We ran r2SCAN shifted to the HSE06 gap on ZnO (P3m1) and found that its calculated onset above band gap is 0.01 eV, its onset of direct absorption at 10 per μm is 3.14 eV, its direct absorption at 589 nm is 0.00 per μm and its efficiency of an ideal solar cell 0.5 μm thick by direct absorption is 12.5 %.

We ran r2SCAN shifted to the HSE06 gap on Pa2N2S (P-3m1) and found that its calculated onset above band gap is 0.00 eV, its onset of direct absorption at 10 per μm is 0.36 eV, its direct absorption at 589 nm is 16 per μm and its efficiency of an ideal solar cell 0.5 μm thick by direct absorption is 5.1 %.

When In3AsSe6 (P-1) is calculated with r2SCAN+rVV10 shifted to the HSE06 gap, the calculated onset above band gap is 0.59 eV, the onset of direct absorption at 10 per μm is 2.23 eV, the direct absorption at 589 nm is 5.1 per μm and the efficiency of an ideal solar cell 0.5 μm thick by direct absorption is 14.9 %.

When LaY2NpO8 (P2/m) is calculated with r2SCAN shifted to the HSE06 gap, the calculated onset above band gap is 0.61 eV, the onset of direct absorption at 10 per μm is 2.52 eV, the direct absorption at 589 nm is 2.4 per μm and the efficiency of an ideal solar cell 0.5 μm thick by direct absorption is 17.4 %.